Calculated properties

crystal, symmetry, theory, "optical dielectric constant (real part, 633 nm)", "optical dielectric constant (imaginary part, 633 nm)"
La2Y2Ag, I4/mmm, r2SCAN meta-GGA, -3.8, 20
Mn3Co, I4/mmm, r2SCAN meta-GGA, 9.7, 24
Fe4Pt5Al, P4/mmm, r2SCAN meta-GGA, 0.37, 25
Sr2Rh12P7, P-3, r2SCAN meta-GGA, 2.5, 23